We ran DFT-PBEsol on Cu$_{2}$NiAu$_{3}$Ag$_{3}$In$_{6}$ (R3) and found that its cell volume (hexagonal axes, 45 atoms) is 851.2 Å³.

We ran DFT-PBEsol on Ca$_{3}$Sr$_{3}$As$_{4}$P$_{2}$ (P-62m) and found that its cell volume is 321.1 Å³, its number of atoms in the cell is 12 and its volume per atom is 26.76 Å³.

When TiVB2 (Amm2) is calculated with DFT-r2SCAN, the cell volume (8 atoms) is 77.84 Å³.

We ran BEEF-vdW on Ta2AsP (Cm) and found that its cell volume (16 atoms) is 268.0 Å³.